DFT results

[PET-OMAD-S+D3(BJ) (machine-learned potential)] As4S3O (P1), -1.5% biaxial strain in the (001) plane: lowest Γ-point phonon frequency excluding acoustic modes (imaginary reported as negative) = 46.35 1/cm
[MACE-MPA-0 (machine-learned potential)] CdIn2HfO6 (#146): lowest Γ-point phonon frequency excluding acoustic modes (imaginary reported as negative) = 97.50 1/cm
[r2SCAN+rVV10] Eu(NO3)(OH)2 (#4): average volume of europium atoms by Bader partitioning = 14.6 Å^3, average volume of nitrogen atoms by Bader partitioning = 5.1 Å^3, average volume of hydrogen atoms by Bader partitioning = 2.0 Å^3, average volume of oxygen atoms by Bader partitioning = 13.0 Å^3
[r2SCAN+rVV10] K2AcPuSe4 (#10): electron effective mass mn* (density of states) = 6.7 m_e, conduction band effective density of states Nc at 300 K = 4.3e+20 cm⁻³, E(next same-spin CB) − E(lowest CB) = 0.14 eV, energy of the opposite-spin conduction band minimum above the CBM = 1.05 eV, mh = 2.3 m_e, density-of-states mass md* for holes = 2.4 m_e
[r²SCAN] AlCrP2O2N4 (P-1): D_calc = 4.18 g/cc, formation energy ΔEcp relative to the most competing phases = 8 meV per atom, cohesive energy per atom = 5.24 eV/atom
[r²SCAN] MoNiP2 (#194), (10-10)-oriented surface, outermost layer P, subsurface MoNi: direction-averaged surface stress (tensile positive) = 1.4 N/m
[HSE06] HfS0.741Se1.259 (P-3m1), random alloy: calculated energy gap including spin-orbit interaction = 1.26 eV, calculated minimum direct band gap over the sampled k-points = 2.40 eV, calculated band gap bowing parameter = 0.12 eV, SOC-corrected bandgap bowing parameter = 0.19 eV
[r2SCAN+rVV10] amorphous tin gallium hafnium oxide (Sn0.76Ga0.16Hf0.08O1.92) (remark: a learned potential made the glass): material density = 6.643 g/cc, modulus of elasticity = 124.408 GPa, average cation coordination number = 5.760, average bond distance = 2.048 angstrom, ΔE_form = -1.929 eV/atom